formula, space group, system, theory, DOS near E_F (about ±0.2 eV) [states/eV per atom]
Sc3IrGa5(10-10) surface, #189, 5.7 Å slab, PBEsol, 1.014
TaWSi, #46, -, PBEsol, 0.722